Q: What does r2SCAN+U give for AlFe$_3$Na$_4$O$_8$ in P1?
A: The energy above hull (E$_{hull}$) is 14 meV atom⁻¹ and the density is 3.24 g/cm^3.

Task: estimate the r2SCAN+rVV10 result for EuRaCl$_4$ in P4/mmm.
Answer: energy above hull (E$_{hull}$) 42 meV atom⁻¹, cohesive energy of the solid 4.42 eV/atom, density 4.64 g/cm^3 and formation energy with SOC -2.857 eV/atom